Calculated properties

## TiNbMoSi6 in P2
DFT (PBEsol) results
unit cell volume (9 atoms): 124.2 Å³

## GaAl2As2P in Cm
GFN1-xTB (tight binding) results
conventional cell volume (12 atoms): 265.0 Å³

## nickelous sulfate in #63
BLYP results
cell volume V (Z = 4): 277.7 Å³

## caesium hydroxide in #36
r2SCAN meta-GGA results
cell volume V (12 atoms): 223.6 Å³